Computed values

When a neutral vacancy on the Co sublattice in YCoGa (Pnma, orthorhombic) (Co-rich) is calculated with r2SCAN meta-GGA, the formation energy of the unrelaxed defect is 0.71 eV and the total magnetic moment change ΔM is 1.4 μB. When a neutral vacancy on the Pd sublattice in L21 Pd2MnIn (Pd-rich) is calculated with r2SCAN meta-GGA, the formation energy of the unrelaxed defect is 1.33 eV and the total magnetic moment change ΔM is 0.1 μB. We ran r2SCAN meta-GGA on a neutral vacancy on the Co sublattice in CsCl-type CoAl (Co-rich) and found that its formation energy of the unrelaxed defect is 1.54 eV and its total magnetic moment change ΔM is 0.6 μB. We ran r2SCAN meta-GGA on a neutral vacancy on the In sublattice in Tm2Pd2In (P4/mbm, tetragonal) (In-rich) (remark: ends as Pd on In's site beside a vacancy of Pd) and found that its formation energy of the unrelaxed defect is 2.42 eV and its change in net magnetisation with 4f moments omitted is 0.0 μB. We ran r2SCAN meta-GGA on a neutral vacancy on the Sr sublattice in SrP2 (P2_1/c, monoclinic) (site 2a at 0 0 0, Sr-rich) and found that its formation energy of the unrelaxed defect is 4.28 eV and its total magnetic moment change ΔM is 0.0 μB. We ran r2SCAN meta-GGA on a neutral C vacancy in Al2CTe (I-42d) (C-rich) and found that its formation energy of the unrelaxed defect is 2.87 eV and its total magnetic moment change ΔM is 0.0 μB.